At the r2SCAN+D3(BJ) level, ordered ZrI0.5Cl0.5Br2 (space group Pm) shows an average nearest-neighbor distance around I (CN = 2) of 2.868 angstrom and an average nearest-neighbor distance around Cl (CN = 2) of 2.574 angstrom.